First-principles data

monoclinic NaLiPr₂Te₄ in P2/m, no. 10; r²SCAN+rVV10 (remark: 4f levels left out); E_above_hull 13 meV atom⁻¹; mass density 5.33 g/cm³; E_form (SOC) -1.530 eV per atom
orthorhombic HgIn₄Se₃ in Pmn2₁, no. 31; r²SCAN+rVV10; net spin moment 0.00 Bohr magnetons per atom
monoclinic TlSrTiBr₆ in Cc, no. 9; r²SCAN+U+rVV10; band center ε_4p − E_VBM of occupied Br states -2.47 eV
SnWSSe3 in P3m1, on the lattice of TiWSSe3; r²SCAN+rVV10; mean nearest-neighbour (NN) spacing 2.555 Å; average Sn-site bond length (6 nearest neighbors) 2.592 Å
orthorhombic TlBaAg₂Cu₂Se₄(010) in Cmm2, no. 35; r²SCAN; surface energy 0.41 J m⁻²
tetragonal BaMgZnSn₂ in I4̄m2, no. 119; r²SCAN; average Bader charge of Ba 1.26 e; average Bader charge of Mg 1.48 e; average Bader charge of Zn -0.09 e; average Bader charge of Sn -1.32 e
delafossite copper gallium oxide in R3̄m, no. 166, O vacancy; r²SCAN with HSE06 band edges (remark: further charges may be stable); 300 K emission peak width (FWHM) for capture of a CBM electron by the +1 charge state 0.43 eV
rhombohedral Ni₂CoFe₃(PO₄)₆ in R3, no. 146; r²SCAN+U; phosphorus 3p occupation number per atom 1.0; occupied P 3p band center relative to the Fermi level -5.11 eV; oxygen 2p occupation number per atom 5.1; occupied O 2p band center relative to the Fermi level -2.97 eV